Calculated properties

We ran r2SCAN on ZrPa (Pnma) and found that its density is 11.20 g/cm³, its energy above competing phases is 95 meV/atom, its cohesive energy is 5.94 eV/atom and its states at Fermi level is 1.95 per eV per atom.
We ran r2SCAN+D4 on a neutral Se vacancy defect in ZnCd2SSe2 (I-4m2) (30-atom supercell, elemental reference states) (remark: doubtful: it includes the strain energy of another functional's geometry) and found that its formation energy is 3.07 eV.